According to PBE, Al₃BAs₄ (space group R3m) has a unit-cell volume (hexagonal axes, 24 atoms) of 514.8 Å³.
At the PET-OMat-S (machine-learned potential) level, cubic CsPbBr3 (space group Pm-3m) shows a unit cell volume of 216.7 Å³ and a number of formula units Z of 1.
According to SevenNet-l3i5 (machine-learned potential), FeV₂S₄ (space group C2/m) has a unit cell volume (14 atoms) of 202.6 Å³ and a volume per atom of 14.47 Å³.
At the r2SCAN level, CaLaCoCuGe2N2 (space group Pmm2) shows a conventional cell volume of 125.7 Å³, a number of atoms in the cell of 8 and a volume per atom of 15.71 Å³.
At the LDA level, Mn₂FeSn (space group F4̄3m) (remark: doubtful) shows a cell volume of 198.8 Å³ and a number of atoms in the cell of 16.
According to r²SCAN+rVV10, FeTlAlH₆ (space group C2/m) has a unit cell volume (Z = 2) of 212.8 Å³.
At the r2SCAN level, SrTe₃ (space group Im3̄m) shows a cell volume V (Z = 2) of 285.1 Å³.
At the r2SCAN level, GdFe₂Ge₂ (space group I4/mmm) shows a unit cell volume of 168.6 Å³ and a number of formula units Z of 2.
According to r2SCAN, Ta₃Hg₂C₂ (space group R3̄m) has a volume of the unit cell (hexagonal axes) of 316.3 Å³ and a number of atoms in the cell of 21.
According to r2SCAN, Sc6Nb3C8 (space group P1) has a unit cell volume of 221.3 Å³ and a number of formula units Z of 1.
At the revTPSS level, Tl4PbTe3 (space group I4/mcm) shows a unit cell volume of 1022 Å³ and a number of formula units Z of 4.
According to r2SCAN, LaPdPtZn₂ (space group Imm2) has a unit cell volume of 192.4 Å³ and a number of atoms in the cell of 10.
According to LDA, ZnSnN2 (space group R3m) has a conventional cell volume (hexagonal axes) of 157.6 Å³ and a number of atoms in the cell of 12.
At the BEEF-vdW level, Cd₄Sb₂Se (space group I4/mmm) shows a unit cell volume (14 atoms) of 443.0 Å³ and a volume per atom of 31.65 Å³.
At the r2SCAN level, Ti₃PdO (space group I4/mcm) shows a unit-cell volume of 273.2 Å³ and a number of formula units Z of 4.
According to SevenNet-l3i5 (machine-learned potential), V₂Al₃ (space group C2/m) (remark: doubtful: it relaxed to a cell whose proportions differ from the given one's by over 8%) has a cell volume V (10 atoms) of 142.9 Å³.
At the sX-LDA level, rock-salt ScP (space group Fm-3m) shows a unit-cell volume of 146.3 Å³ and a number of atoms in the cell of 8.
At the r2SCAN level, RbK₂InCl₄ (space group P2/m) shows a volume of the conventional unit cell (8 atoms) of 261.9 Å³.
According to SevenNet-0 (machine-learned potential), Sr₂ZrTiO₆ (space group I4/m) has a unit cell volume of 266.0 Å³ and a number of formula units Z of 2.
At the SevenNet-0 (machine-learned potential) level, PbSiO₃ (lead metasilicate) (space group Pm3̄m) shows a volume of the unit cell (5 atoms) of 52.68 Å³ and a volume per atom of 10.54 Å³.
At the LDA level, Sn₄S₇Se (space group Cm) shows a volume of the unit cell of 524.6 Å³ and a number of formula units Z of 2.
According to HSE06, LiNbO3-type lead nickelate has a conventional cell volume (hexagonal axes) of 351.9 Å³ and a number of atoms in the cell of 30.
According to r²SCAN+D3(BJ), K2HfTeO6 (space group Fm-3m) has a conventional cell volume (40 atoms) of 509.2 Å³.
According to PBEsol, SrYZn4 (space group Immm) has a volume of the conventional unit cell of 256.6 Å³ and a number of atoms in the cell of 12.